DFT results

monoclinic hafnium dioxide (space group #14), S–Y complex (S_O–Y_Hf) by DFT-HSE06 (remark: S_O–Y_Hf(+7) may not be converged; a level of S_O–Y_Hf may be missing) → metastable transition level above valence band (+7/+6) 1.20 eV, metastable transition level below conduction band (+7/+6) 4.49 eV